DFT results

Crystal  Space group  Method  r2SCAN electronic dielectric constant
orthorhombic Cs2TeSe4  Cmcm, No. 63  r2SCAN  6.55
orthorhombic Ag2CuPS4  Pmn21, No. 31  r2SCAN  7.34
orthorhombic potassium metaphosphate (KPO3)  P212121, No. 19  r2SCAN  2.20
orthorhombic barium hydroxybromide (Ba(OH)Br)  Pnma, No. 62  r2SCAN  3.07
RbYZnTe3  Cmcm  r2SCAN  6.17
tetragonal CsPb2Nb3O10  P4/mmm, No. 123  r2SCAN  5.10
tetragonal Rb2SnO2F2  I4/mmm, No. 139  r2SCAN  2.84
monoclinic CsTa(PO4)2  P21/m, No. 11  r2SCAN  2.81
tetragonal KMgBi  P4/nmm, No. 129  r2SCAN  7.92
cubic Be3WN4  P-43m, No. 215  r2SCAN  5.82
tetragonal cesium cadmium chloride (CsCdCl3)  P4/mmm, No. 123  r2SCAN  3.16
monoclinic scandium(III) sulfide (Sc2S3)  C2/m, No. 12  r2SCAN  7.14
TeO3  R-3c  r2SCAN  4.54
orthorhombic LiBi(CO3)2  Pmc21, No. 26  r2SCAN  3.26
FrLaO2  P63/mmc  r2SCAN  4.05
BaSrNI  R-3m  r2SCAN  5.32
tetragonal bismuth arsenate (BiAsO4)  I41/amd, No. 141  r2SCAN  4.41
orthorhombic metaboric acid (HBO2)  P212121, No. 19  r2SCAN  2.69
rhombohedral K4ZnP2  R-3m, No. 166  r2SCAN  4.24
trigonal CsLiRe2O8  P-3m1, No. 164  r2SCAN  2.47
tetragonal LiCeNS  P4/nmm, No. 129  r2SCAN  8.38
tetragonal K2TiP2  P-4m2, No. 115  r2SCAN  9.17
demicheleite-(Cl) (bismuth sulfochloride)  -  r2SCAN  6.71
rhombohedral Rb3MoO4F  R3m, No. 160  r2SCAN  2.49
tetragonal MgCd4Se5  I-4, No. 82  r2SCAN  5.88
trigonal YZnAlC2  P3m1, No. 156  r2SCAN  11.79
triclinic Hg3SnF6  P-1, No. 2  r2SCAN  3.69
orthorhombic CaSbO2I  Cmmm, No. 65  r2SCAN  4.86
MgBeSiO4  I-4  r2SCAN  2.67
TlSe-type thallium indium diselenide  -  r2SCAN  8.10
hexagonal lithium sodium carbonate (NaLiCO3)  P-62m, No. 189  r2SCAN  2.25
tetragonal potassium iodate (KIO3)  I-42m, No. 121  r2SCAN  3.26